Q: What does DFT-HSE06 give for a vacancy–H defect pair (V_O–H_i) in cuprite (Cu2O)?
A: The total magnetic moment in charge state -1 is 0 Bohr magnetons.

Q: What does DFT-HSE06 give for a P–P defect pair (P_Si–P_Si) in HfSiO4 (space group I41/amd, tetragonal) (remark: some electrons of P_Si–P_Si(-6) may be the host's own; P_Si–P_Si(-6) may not be converged; the host may rearrange around P_Si–P_Si(-6))?
A: The total magnetic moment in charge state -6 is 0 Bohr magnetons.